Calculated properties

Calculations on ThC in Cmcm with DFT (r2SCAN) yield a volume of the conventional unit cell of 465.6 Å³, a number of formula units Z of 12 and a volume per atom of 19.40 Å³.

Calculations on NiPtGeSi in Pmn2_1 with DFT (PBEsol) yield a volume of the conventional unit cell (8 atoms) of 112.4 Å³ and a volume per atom of 14.05 Å³.